Computed values

Within r2SCAN, Sr$_{2}$CuIO$_{6}$ (I4/m, #87) is found to have a net spin magnetisation including spin-orbit coupling of 0.10 μB per formula unit.

Sr2RhO4 (I41/acd) was studied in r2SCAN, where its crystal density equals 5.93 g/cc, its energy above the lowest-energy combination of other phases equals -17 meV/atom, its cohesive energy of the solid equals 5.13 eV/atom and its density of states at the Fermi energy equals 0.37 per eV per atom.

Within r2SCAN+rVV10, RbPrCdSe$_{3}$ (Cmcm, #63) is found to have a formation energy from the elements of -1.57 eV/atom.

Within r2SCAN with spin–orbit coupling, electrons in YCuHfS4 (Imma) (remark: The undoped crystal's own electrons and holes change the coefficient by 10 μV/K or more up to 10¹⁹ per cm³ at 600 K and up to 10¹⁹ at 900 K, and the second set's often at heavier doping and lower temperature too. Those values hang on the gap, and on giving electrons and holes the same relaxation time. r2SCAN usually makes a gap too narrow. HSE06 gives these bands a gap of 0.99 eV) is found to have a S (900 K, doping 1e+18 cm⁻³) of -98 μV/K, a S (900 K, doping 1e+19 cm⁻³) of -161 μV/K and a S (900 K, doping 1e+20 cm⁻³) of -139 μV/K.

Within r2SCAN, IrCuGaAl (Cmme, #67) is found to have a principal EFG component V$_{zz}$ at the Cu site of 2.24 ×10²¹ V/m², an EFG asymmetry (Cu) of 0.96, a modulus of the copper nuclear quadrupole coupling e²Qq/h of 11.9 MHz, a highest-frequency Cu NQR line of 6.79 MHz, a principal EFG component V$_{zz}$ at the Ga site of -7.55 ×10²¹ V/m² and an EFG asymmetry (Ga) of 0.35.

Y$_{3}$Ag$_{4}$Al$_{4}$ (Immm, #71) was studied in r2SCAN, where its ħω_p (intraband, unscreened) equals 4.03 eV, its minimum principal-axis bare plasma energy ħω_p,min equals 2.52 eV, its energy of the lowest-lying plasmon equals 12.38 eV, its plasmonic figure of merit −ε′/ε″ at 633 nm equals 0.45, its solar absorptance at zero transmittance equals 41 % and its daylight transmission at 10 nm thickness equals 42 %.

Within r2SCAN, the (111) surface of Lu$_{4}$Zr$_{3}$O$_{12}$ (P$\bar{1}$, #2) is found to have a surface energy of 1.01 J/m^2.

Within r2SCAN, Nb2W4Si5 (Ibam) is found to have a principal EFG component V$_{zz}$ at the Nb site of 2.26 ×10²¹ V/m², an EFG asymmetry (Nb) of 0.34, a modulus of the niobium nuclear quadrupole coupling e²Qq/h of 17.5 MHz and a highest-frequency Nb NQR line of 2.89 MHz.

Cu$_{2}$Mg$_{3}$S$_{4}$ (R$\bar{3}$m, #166) was studied in r2SCAN, where its formation energy from the elements equals -1.16 eV/atom.

The (112) surface of scandium monocarbide (Pnma, #62) was studied in r2SCAN, where its E$_{vac}$ − E$_{F}$ equals 3.51 eV.

Within r2SCAN+rVV10, C$_{16}$H$_{14}$CdN$_{6}$ (P2$_{1}$/c, #14) is found to have an occupation n_4d per Cd atom of 10, a band center ε_4d − E$_{VBM}$ of occupied Cd states of -6.20 eV, an occupation n_2p per C atom of 2.7, a band center ε_2p − E$_{VBM}$ of occupied C states of -5.14 eV, an occupation n_2p per N atom of 3.7 and a band center ε_2p − E$_{VBM}$ of occupied N states of -3.90 eV.

Within r2SCAN with spin–orbit coupling, negative charge carriers (e⁻) in LiBeP (P4/nmm, #129) is found to have a maximum power factor divided by relaxation time at 300 K with a Seebeck coefficient magnitude of at least 100 μV/K of 3.5 ×10¹⁰ W/(m K² s).

Ba2Cu2Se2S (C2/m) was studied in r2SCAN+rVV10, where its convex hull distance ΔE$_{hull}$ equals 59 meV/atom, its cohesive energy of the solid equals 4.45 eV/atom and its crystal density equals 5.85 g/cc.

Zn3MnFe8O16 (P-4m2) was studied in r2SCAN+U and HSE06, where its highest infrared-active longitudinal optical mode frequency equals 635 cm⁻¹.

A neutral Ca vacancy in CaScCuS2Te (Cmcm) (36-atom cell, from the pure elements) was studied in LDA (remark: doubtful: it includes the strain energy of another functional's geometry), where its formation energy equals 3.83 eV.

Within HSE06, Na$_{3}$Dy$_{2}$SbTe$_{6}$ (C2/m, #12) (remark: 4f levels left out) is found to have a calculated minimum vertical gap between the valence and conduction bands of 2.41 eV, a calculated E$_{gap}$ with SO coupling of 2.18 eV and a calculated E$_{g}$^dir (with SOC) of 2.24 eV.

Within r2SCAN, V$_{2}$W$_{3}$Mo$_{4}$ (P$\bar{3}$m1, #164) is found to have a density of states at the Fermi energy including spin-orbit interaction of 0.47 per eV per atom.

tetraarsenic tetraselenide (P2$_{1}$/c, #14) was studied in HSE06+D3, where its calculated band gap equals 1.50 eV. When As4Se4 (amorphous) is measured, the optical gap is 1.55 eV (298 K, photon energy where absorption coefficient is about 8 cm-1, optical transmission).

NaNdSe2 (R-3m) was studied in r2SCAN with spin–orbit coupling, where its thermoelectric power of the undoped crystal parallel to the a axis at 900 K equals -571 μV/K and its intrinsic c-axis thermopower at 900 K equals -328 μV/K.

Within HSE06, LiO (P42/mnm) is found to have a frequency of the lowest Γ-point optical mode (negative values denote imaginary frequencies) of 136.2 cm⁻¹.

Within HSE06, the (001) surface of scandium(III) selenide (Fddd, #70) (22.8 Å thick film) is found to have a calculated band gap of 1.62 eV. When bulk Sc2Se3 (Fddd) is measured, the band gap is 2.13 eV.

C$_{5}$H$_{8}$N$_{4}$O$_{3}$ (P2$_{1}$, #4) was studied in r2SCAN+rVV10, where its stiffness matrix element C$_{11}$ equals 19.4 GPa, its stiffness matrix element C$_{12}$ equals 8.0 GPa, its stiffness matrix element C$_{13}$ equals 7.2 GPa, its stiffness matrix element C$_{22}$ equals 36.4 GPa, its stiffness matrix element C$_{23}$ equals 12.8 GPa and its stiffness matrix element C$_{33}$ equals 37.4 GPa.

Within LDA, Ca4Mn3Zn (Pmm2) is found to have an average DOS within approximately ±0.2 eV of the Fermi level of 1.193 states/eV per atom, a spin polarization near E$_{F}$ of -49.13 % and a largest local spin magnetic moment μ$_{spin}$ of 3.772 μ_B.

Within r2SCAN+U, Li$_{2}$TlMnCl$_{8}$ (P$\bar{1}$, #2) is found to have a m$_{h}$* at 22° from [101] of 1.9 m_e, a m$_{h}$* at 12° from [1$\bar{1}$0] of 3.9 m_e and a m$_{h}$* at 19° from [11$\bar{1}$] of 9.8 m_e.